## Ca4DyO(BO3)3 (Cm)
r2SCAN+rVV10 results
remark: 4f moments left out
total magnetization: 0.00 μB per formula unit

## NdSF (Cmme)
PBEsol+U results
total magnetic moment per formula unit: 0.00 μB